First-principles data

La9 Ni5 O19 (Fmm2, orthorhombic) by r²SCAN+DMFT at 600 K, paramagnetic → largest unscreened (instantaneous) local moment along one axis within DMFT 1.88 μ_B, largest long-time local moment (z component, paramagnetic DMFT) 1.82 μ_B